Computed values

- HfCuGeAs [P4/nmm]: DFT-r2SCAN energy above hull 19 meV/atom, cohesive energy 4.81 eV/atom, states at Fermi level 0.13 per eV per atom, unenhanced Sommerfeld coefficient 1.20 mJ/(mol K²), density 9.89 g/cm³, formation energy with spin-orbit coupling -0.554 eV/atom